Within r2SCAN+D3(BJ), ZrTe2Se in #11 is found to have a unit-cell volume of 219.7 Å³ and a number of formula units Z of 2.

Ba2NbIrO6 in #225 was studied in BLYP, where its volume of the conventional unit cell equals 571.2 Å³ and its number of atoms in the cell equals 40.

TeO2 in #225 was studied in DFT-r2SCAN, where its volume of the conventional unit cell equals 151.9 Å³ and its number of formula units Z equals 4.

Sr2CaAu3Si6 in C2/m was studied in HISS, where its unit cell volume equals 505.8 Å³, its number of atoms in the cell equals 24 and its volume per atom equals 21.08 Å³.

YZr2Rh3 in #123 was studied in PET-MAD-S 1.6 (machine-learned potential), where its cell volume equals 112.2 Å³ and its number of formula units Z equals 1.

Within DFT-r2SCAN, t-Te is found to have a volume of the unit cell of 106.4 Å³ and a number of atoms in the cell of 3.

Within r2SCAN+SOC, AgIn4AlSe8 in #111 is found to have a volume of the unit cell of 398.5 Å³ and a number of atoms in the cell of 14.

Within DFT-PBEsol, CuAl5 in #2 is found to have a unit cell volume of 91.16 Å³ and a number of atoms in the cell of 6.

C8H7NO2 in #4 was studied in r2SCAN+D3(BJ), where its conventional cell volume (Z = 2) equals 339.5 Å³.

Within PBEsol+D3(BJ), SrMg2Bi2 in #164 is found to have a unit cell volume (Z = 1) of 151.0 Å³ and a volume per atom of 30.20 Å³.

ZrTe3 in #129 was studied in MACE-MPA-0 (machine-learned potential), where its cell volume (8 atoms) equals 242.1 Å³.

MgCuGaTe3 in #8 was studied in N12, where its unit cell volume (Z = 2) equals 348.3 Å³.